DFT (r2SCAN) run on Cu3BaAs2 [C2/m] finished: lightness in the CIE L*a*b* color space = 68, CIELAB a* (+ red, − green) = -2, b* = -2, C* value in CIELAB color space = 2
DFT (r2SCAN) run on SnZn2Ag2 [P4/mbm] finished: bare Drude plasma energy = 7.41 eV, lowest volume plasmon energy E_p = 11.25 eV, −ε_1/ε_2 at 633 nm = 1.5, solar energy absorption of an opaque layer = 18 %, visible transmittance T_vis at a film thickness of 10 nm = 17 %, hyperbolic spectral bandwidth Δ(ħω) = 0.00 eV
DFT (r2SCAN) run on AgCu4Tb [F-43m] finished: DOS at E_F = 0.54 per eV per atom
r2SCAN+rVV10 with HSE06 band edges run on InP(110) [F-43m]/Lu2Ti2O7(110) [Fd-3m] stack finished: hole barrier from InP into Lu2Ti2O7 = 2.73 eV, electron barrier from Lu2Ti2O7 into InP = -0.157 eV
DFT (r2SCAN) run on SrCa6Sn3N2 [Cmmm] finished: volume = 24.8 Å^3/atom
DFT (r2SCAN) run on Pt4Pd [Immm] finished: free-carrier plasma frequency = 6.81 eV, square root of the mean-square Fermi velocity = 4.10 ×10⁵ m/s, interconnect figure of merit ρλ = 5.33 ×10⁻¹⁶ Ω m², lowest free-carrier plasma energy = 6.50 eV, highest plasma frequency ω_p in any direction = 7.28 eV, ρλ product along the best axis = 4.61 ×10⁻¹⁶ Ω m²
hybrid DFT (HSE06) run on ordered CdSb0.25P0.75 [P21] finished: theoretical bandgap = 0.82 eV
B3LYP run on La2Ti2O7 [P21] finished: theoretical E_g (direct) = 4.93 eV [lab value: band gap = 3.8 eV (monoclinic perovskite)]
DFT (r2SCAN) run on PuPb2CsO6 [R3] finished: first-neighbor distance r(Pu–O) = 2.01 angstrom, first-neighbor distance r(Pb–O) = 2.26 angstrom, first-neighbor distance r(Cs–O) = 2.98 angstrom
DFT (r2SCAN) run on Ba3In2P4O16 [P21/c] (remark: without LO-TO splitting) finished: top zone-centre optical mode = 1117 1/cm
r2SCAN+rVV10 run on caesium hexafluoroosmate(V) [R-3m] finished: total magnetic moment per atom = 0.38 μB per atom
DFT (r2SCAN) run on Al3Mn3V2 [Immm] finished: average Bader charge of V = 0.36 e, average Bader charge of Mn = -0.71 e, average Bader charge of Al = 0.47 e
r2SCAN + spin-orbit coupling run on Cs2SiP2 [Ibam] finished: intrinsic carrier concentration at 900 K = 9.7e+15 cm^-3
r2SCAN+U run on GeWO4 [C2/c] finished: O 2p orbital occupancy per atom = 4.8, centroid of the occupied O 2p PDOS (E_VBM = 0) = -4.14 eV
DFT (r2SCAN) run on RhNi6Cr [P-6m2] finished: total magnetic moment per atom = 1.08 μB per atom
EV93 run on CrLiSe2, (11-20)-oriented film, about 7 Å thick ({110} on the underlying cubic axes) finished: largest single-site spin moment (m_max) = 3.042 Bohr magnetons